DFT results

Crystal & Space group & Method & Result \\
\hline
Ca₄PbO₅ & P2₁/m & r²SCAN+rVV10 & density 5.08 g/cm³; energy above competing phases 39 meV/atom; cohesive energy 5.46 eV/atom \\
Sr₃CaNb₂O₉ & P3̄c1 & r²SCAN & volume 13.8 Å³/atom \\